DFT results

Compound & Space group & System & Theory & d_max from Ag to its first coordination shell [Å] & (001) out-of-plane strain [%] \\
\hline
AgSb₂F₁₂ (silver(II) hexafluoroantimonate) & P1̄, no. 2 & (001)-plane biaxial strain: +0.8% & r2SCAN+D3(BJ) & 2.141 & -0.653 \\